First-principles data

cubic YRhTe (space group F-43m) was studied in r2SCAN, where its longitudinal e_max equals 0.13 C/m2, its maximum longitudinal piezoelectric strain coefficient equals 1.4 pC/N, its maximum shear piezoelectric coefficient d equals 2.4 pC/N, its absolute value of the hydrostatic piezoelectric charge coefficient equals 0.0 pC/N, its maximum longitudinal g coefficient equals 8.2 mV m/N and its max. thickness-mode k² equals 0.1 %.
Within r2SCAN+rVV10, orthorhombic Th5Ge4Se (space group Immm) is found to have an E_form of -1.12 eV per atom.
Within r2SCAN, orthorhombic Y5Si2Se2 (space group Cmce) is found to have a product of resistivity and electron mean free path along the least favourable axis of 38.4 ×10⁻¹⁶ Ω m² and a current spin polarisation P of 1 %.
Within r2SCAN+rVV10 with HSE06 band edges, rhombohedral CaSnF6(01-12) on top of monoclinic La2Si2O7(001) is found to have a VBM of CaSnF6 relative to La2Si2O7 of -3.54 eV and a CBM of CaSnF6 relative to La2Si2O7 of -2.52 eV.
Within r2SCAN, monoclinic Y4HfN5 (space group C2/m) is found to have an E_form of -1.98 eV per atom.
hexagonal ordered MoGe0.5Si0.5 (space group P-6m2) was studied in r2SCAN, where its volume equals 15.3 A^3/atom.
Within r2SCAN, orthorhombic SrScPt2Ga4 (space group Amm2) is found to have a G-modulus of 38.6 GPa, a Young's modulus of elasticity of 101 GPa, a Poisson's ratio of 0.31, a mass per unit volume of 8.93 g/cm³, an incompressibility K of 84.6 GPa and an elastic anisotropy index Aᵁ of 1.2.
Within r2SCAN, orthorhombic HfZr2Ir2In3 (space group Amm2) is found to have an interband contribution to ε2 at 0.5 eV of 39, an interband contribution to ε2 at 0.75 eV of 44, an interband contribution to ε2 at 1 eV of 53, an interband contribution to ε2 at 1.25 eV of 39, an interband contribution to ε2 at 1.5 eV of 29 and an interband contribution to ε2 at 2 eV of 27.
Ba(VO)2(AsO4)2 (space group Cc) was studied in r2SCAN+U, where its net spin moment equals 0.00 μ_B/atom.
Within r2SCAN, tetragonal ScZn2Ge (space group P4/mmm) is found to have a Fermi-level DOS projected onto Sc 3d orbitals (per eV per Sc atom) of 0.56, a Fermi-level DOS projected onto Zn 3d orbitals (per eV per Zn atom) of 0.007, a Fermi-level DOS projected onto Ge 4s orbitals (per eV per Ge atom) of 0.014 and a Fermi-level DOS projected onto Ge 4p orbitals (per eV per Ge atom) of 0.14.
C5H15NO6P2 (space group P-1) was studied in r2SCAN+SOC, where its valence-band spin splitting Δv equals 0.00 meV, its valence-band spin-splitting coefficient α equals 0.00 eV Å, its magnitude of the conduction-band spin splitting equals 0.00 meV and its conduction band spin splitting parameter αc equals 0.00 eV Å.
Within r2SCAN, cubic Ca5Pd6Ge6 (space group Im-3m) is found to have an E_form of -0.83 eV per atom.